First-principles data

[r2SCAN] CaMg2In8 (space group C2/m): energy above hull = 43 meV/atom, cohesive energy = 2.43 eV/atom, states at Fermi level = 0.39 per eV per atom, unenhanced Sommerfeld coefficient = 10.0 mJ/(mol K²), density = 6.09 g/cm³
[r²SCAN, harmonic, at constant volume] scheelite zirconium germanate (ZrGeO4): harmonic heat capacity at 298 K by r2SCAN = 106.8 J/(mol K)
[r2SCAN] Sc2HfCo2 (space group C2/c): energy above hull = 168 meV/atom, cohesive energy = 4.92 eV/atom, states at Fermi level = 0.74 per eV per atom, unenhanced Sommerfeld coefficient = 8.70 mJ/(mol K²), density = 7.33 g/cm³, formation energy with spin-orbit coupling = -0.146 eV/atom
[r2SCAN] La3TeO7 (space group Cmcm): energy above hull = 86 meV/atom, cohesive energy = 6.00 eV/atom, states at Fermi level = 0.11 per eV per atom, unenhanced Sommerfeld coefficient = 2.8 mJ/(mol K²), density = 6.31 g/cm³, formation energy with spin-orbit coupling = -2.912 eV/atom
[r2SCAN] Sc2ZnIn2 (space group Amm2): energy above hull = 46 meV/atom, cohesive energy = 3.33 eV/atom, states at Fermi level = 0.51 per eV per atom, unenhanced Sommerfeld coefficient = 6.05 mJ/(mol K²), density = 6.14 g/cm³
[PBEsol+DMFT] CrP2, (100) film, about 7 Å thick: electronic heat capacity coefficient γ = 4.947 mJ/(mol K²)
[r2SCAN] Ir2PdZn8 (space group Immm): energy above hull = 55 meV/atom, cohesive energy = 3.01 eV/atom, states at Fermi level = 0.28 per eV per atom, unenhanced Sommerfeld coefficient = 7.4 mJ/(mol K²), density = 10.68 g/cm³, formation energy with spin-orbit coupling = -0.259 eV/atom
[r²SCAN+rVV10] ordered HgSe0.8S0.2 (space group R3m): energy above hull = 32 meV/atom, cohesive energy = 1.98 eV/atom, states at Fermi level = 0.008 per eV per atom, unenhanced Sommerfeld coefficient = 0.038 mJ/(mol K²), density = 7.93 g/cm³, formation energy with spin-orbit coupling = -0.232 eV/atom
[r²SCAN+rVV10] PtSnSe4 (space group C2/m): isochoric heat capacity (50 K) = 44.4 J/(mol K), isochoric heat capacity (100 K) = 99.0 J/(mol K), isochoric heat capacity (200 K) = 133.8 J/(mol K), isochoric heat capacity (298 K) = 142.2 J/(mol K), isochoric heat capacity (600 K) = 147.6 J/(mol K), isochoric heat capacity (1000 K) = 148.8 J/(mol K)
[PBEsol+DMFT] ZrAuCuNi3 (space group R3m): electronic heat capacity coefficient γ = 6.306 mJ/(mol K²)
[r²SCAN, harmonic] ordered In0.75Ga0.25N (space group Cm): vibrational entropy at 298 K by r2SCAN = 42.0 J/(mol K), highest phonon at Γ without the LO shift by r2SCAN = 618 cm⁻¹, most imaginary phonon (negative, or 0 if there is none) by r2SCAN = 0 cm⁻¹, lowest optical phonon at Γ (negative if imaginary) by r2SCAN = 90 cm⁻¹, mean phonon frequency by r2SCAN = 351 cm⁻¹, zero-point energy by r2SCAN = 65.2 meV per atom
[PBEsol+DMFT] PdNi2 (space group P-3m1), (10-10) surface, 4.5 Å film: electronic heat capacity coefficient γ = 117.18 mJ/(mol K²)
[r²SCAN+rVV10] Sc5Bi4 (space group I4/m): energy above hull = 112 meV/atom, cohesive energy = 4.17 eV/atom, states at Fermi level = 0.48 per eV per atom, unenhanced Sommerfeld coefficient = 10.26 mJ/(mol K²), density = 6.64 g/cm³, formation energy with spin-orbit coupling = -0.669 eV/atom
[r²SCAN+U] Mg7FeSi4O16 (space group P-1): vibrational entropy (50 K) = 8 J/(mol K), vibrational entropy (100 K) = 59 J/(mol K), vibrational entropy (200 K) = 224 J/(mol K), vibrational entropy (298 K) = 389 J/(mol K), vibrational entropy (600 K) = 778 J/(mol K), vibrational entropy (1000 K) = 1109 J/(mol K)
[PBEsol+DMFT] TaFe4Al3 (space group P4/mmm): electronic heat capacity coefficient γ = 47.192 mJ/(mol K²)
[r2SCAN] ScAgGa6 (space group Cmmm): energy above hull = 127 meV/atom, cohesive energy = 3.12 eV/atom, states at Fermi level = 0.38 per eV per atom, unenhanced Sommerfeld coefficient = 7.12 mJ/(mol K²), density = 6.66 g/cm³
[r2SCAN] MgNbCoIr (space group F-43m): energy above hull = 0.0 meV/atom, cohesive energy = 5.39 eV/atom, states at Fermi level = 0.41 per eV per atom, unenhanced Sommerfeld coefficient = 3.84 mJ/(mol K²), density = 10.29 g/cm³, formation energy with spin-orbit coupling = -0.386 eV/atom
[PBEsol+DMFT] RhNi3Se8 (space group P-3m1), free-standing 2D crystal, 2-layer: electronic heat capacity coefficient γ = 9.85 mJ/(mol K²)
[r2SCAN] Sr2PtInO6 (space group Fm-3m): energy above hull = 56 meV/atom, cohesive energy = 4.78 eV/atom, states at Fermi level = 0.38 per eV per atom, unenhanced Sommerfeld coefficient = 9.1 mJ/(mol K²), density = 7.27 g/cm³, formation energy with spin-orbit coupling = -1.931 eV/atom
[PBEsol+DMFT] RuCo5 (space group Cmmm): electronic heat capacity coefficient γ = 52.338 mJ/(mol K²)
[r²SCAN, harmonic, at constant volume] Li4MgMnN4 (space group Pmmn): harmonic heat capacity at 298 K by r2SCAN = 174 J/(mol K)
[r²SCAN+rVV10] amorphous (GeO2)0.851(Bi2O3)0.115(Al2O3)0.034 (remark: a learned potential made the glass): vibrational entropy at 300 K = 2.50 k_B per atom, zero-point energy = 74.4 meV/atom
[r²SCAN+U] Cs3Pu4Cl12 (space group Im-3): energy above hull = 0.0 meV/atom, states at Fermi level = 0.63 per eV per atom, unenhanced Sommerfeld coefficient = 28.3 mJ/(mol K²), density = 4.25 g/cm³, states at Fermi level with spin-orbit coupling = 0.82 per eV per atom
[PBEsol] BaCuSb (space group P-6m2): lowest optical phonon at the zone centre (negative if imaginary) = 88.30 cm⁻¹, mean linear thermal expansion coefficient at 300 K = 14.58 10⁻⁶/K, thermal expansion coefficient across the c axis at 300 K = 11.30 10⁻⁶/K, thermal expansion coefficient along the c axis at 300 K = 21.13 10⁻⁶/K, mean Grüneisen parameter at 300 K = 1.493, heat capacity at constant pressure at 300 K = 74.43 J/(mol K)
[PBEsol] ordered Mg2Si0.5Ge0.5 (space group R-3m): entropy at 298.15 K = 82.71 J/(mol K)
[r2SCAN] Ca2Pt3Ge5 (space group Ibam): energy above hull = 3 meV/atom, cohesive energy = 4.80 eV/atom, states at Fermi level = 0.31 per eV per atom, unenhanced Sommerfeld coefficient = 7.4 mJ/(mol K²), density = 9.03 g/cm³, formation energy with spin-orbit coupling = -0.723 eV/atom
[PBEsol+DMFT] chromium diarsenide (CrAs2) (space group P6_3/mmc): electronic heat capacity coefficient γ = 1.650 mJ/(mol K²)
[r²SCAN+rVV10] La4SiPTe2 (space group P2/m): energy above hull = 1 meV/atom, cohesive energy = 5.44 eV/atom, states at Fermi level = 0.32 per eV per atom, unenhanced Sommerfeld coefficient = 6.00 mJ/(mol K²), density = 5.74 g/cm³, formation energy with spin-orbit coupling = -1.648 eV/atom
[r2SCAN] ScHfZn6 (space group Amm2): energy above hull = 15 meV/atom, cohesive energy = 2.69 eV/atom, states at Fermi level = 0.37 per eV per atom, unenhanced Sommerfeld coefficient = 7.04 mJ/(mol K²), density = 8.04 g/cm³, formation energy with spin-orbit coupling = -0.287 eV/atom
[r2SCAN] Cu2Al3:Pd,Zn (1 Pd_Cu per 8 Cu sites, 1 Zn_Al per 12 Al sites): volume change on forming from the elements = 3.09 %, heat of formation = -0.279 eV/atom, energy above competing phases = -0.0092 eV/atom
[r2SCAN] BaPt5 (space group P6/mmm): energy above hull = 0.0 meV/atom, cohesive energy = 5.64 eV/atom, states at Fermi level = 0.50 per eV per atom, unenhanced Sommerfeld coefficient = 7.08 mJ/(mol K²), density = 15.9 g/cm³, formation energy with spin-orbit coupling = -0.534 eV/atom [measured: density 16.21 g/cm³ (CaCu5 type, X-ray density, X-ray powder diffraction)]
[r2SCAN] Cr2As (space group P4/nmm): energy above hull = 74 meV/atom, cohesive energy = 3.48 eV/atom, states at Fermi level = 0.49 per eV per atom, unenhanced Sommerfeld coefficient = 3.51 mJ/(mol K²), density = 6.36 g/cm³ [measured: density 7.04 g/cm³]